Q: What does r²SCAN give for CoPd2Ag (P4/mmm)?
A: The unit-cell volume (Z = 1) is 58.88 Å³.

Q: What does r²SCAN give for Y3PS3 (R3c)?
A: The cell volume V (hexagonal axes) is 883.7 Å³, the number of formula units Z is 6 and the volume per atom is 21.04 Å³.

Task: estimate the r²SCAN result for Sc5C3As (Cmcm).
Answer: cell volume V (Z = 4) 556.6 Å³ and volume per atom 15.46 Å³

Q: What does r2SCAN+D3(BJ) give for CaCl2 (R-3m)?
A: The unit cell volume (hexagonal axes) is 494.8 Å³ and the number of atoms in the cell is 18.